[r²SCAN] Hf3SiC (space group Cmcm): cell volume = 328.0 Å³, number of atoms in the cell = 20, volume per atom = 16.40 Å³
[GGA-PBEsol] LiAu7O4 (space group C2/m): cell volume (Z = 2) = 395.2 Å³, volume per atom = 16.47 Å³
[GGA-PBEsol] SrIn5 (space group P6/mmm): cell volume (Z = 1) = 160.1 Å³
[BEEF-vdW] SiBiSe3 (space group R-3): cell volume (hexagonal axes, Z = 6) = 916.0 Å³
[HSE] Ba2SrCaS4 (space group P2/m): cell volume = 231.8 Å³, number of formula units Z = 1
[GGA-PBE] Hf2OS (space group P63/mmc): cell volume (Z = 2) = 115.4 Å³, volume per atom = 14.43 Å³
[EAM (force field)] NiPt (space group P-3m1): cell volume = 51.52 Å³, number of atoms in the cell = 4, volume per atom = 12.88 Å³
[rVV10] SnTiS2Se2 (space group P3m1): cell volume (6 atoms) = 140.1 Å³
[r²SCAN] CeO2 (space group P42/mnm): cell volume (6 atoms) = 94.50 Å³
[HSEsol] cryolite (Na3AlF6): cell volume (20 atoms) = 229.2 Å³
[PET-OMat-S (machine-learned potential)] Cd3Mg3SeTe5 (space group Cm): cell volume (24 atoms) = 817.0 Å³
[r²SCAN] Ta4GeSi7 (space group P3212): cell volume = 526.0 Å³, number of formula units Z = 3
[GGA-PBEsol] Ba2LuNbO6 (space group Fm-3m): cell volume = 579.9 Å³, number of formula units Z = 4
[HSE] Nb4InGa (space group C2/m): cell volume = 217.0 Å³, number of formula units Z = 2
[r²SCAN] TiCoPtAl (space group Pmmm): cell volume (Z = 1) = 54.71 Å³
[GGA-PBEsol] Na2InGaSe4 (space group I-42m): cell volume = 454.0 Å³, number of atoms in the cell = 16, volume per atom = 28.38 Å³
[rVV10] CuP2 (space group P21/c): cell volume = 201.1 Å³, number of formula units Z = 4
[rigid-ion Morse (force field)] Sr2ZrSnO6 (space group P4/mmm): cell volume = 139.3 Å³, number of formula units Z = 1, volume per atom = 13.93 Å³
[MACE-MPA-0 (machine-learned potential)] Ba3HfPb2O9 (space group P4/mmm): cell volume (Z = 1) = 238.2 Å³
[GGA-PBEsol] ZnTl2SnAs4 (space group I-42m): cell volume = 440.2 Å³, number of atoms in the cell = 16
[r²SCAN] Zr4Ir2Co (space group R-3m): cell volume (hexagonal axes, Z = 3) = 406.8 Å³, volume per atom = 19.37 Å³
[PET-OMat-S (machine-learned potential)] Ti2InC (space group P63/mmc): cell volume = 121.7 Å³, number of formula units Z = 2, volume per atom = 15.21 Å³
[r2SCANh] LaLu3O6 (space group R3): cell volume (hexagonal axes) = 430.5 Å³, number of formula units Z = 3
[GGA-PBEsol] Mg2SeTe (space group R-3m): cell volume (hexagonal axes) = 274.9 Å³, number of formula units Z = 3, volume per atom = 22.91 Å³